formula  symmetry  method  result
ordered Rb<sub>0.5</sub>Li<sub>0.5</sub>S  P3m1  PET-OMat-S (machine-learned potential)  unit cell volume (8 atoms) 219.6 Å³; volume per atom 27.45 Å³
In<sub>4</sub>Te<sub>3</sub>  Pnnm  r2SCAN+rVV10  unit-cell volume (Z = 4) 898.5 Å³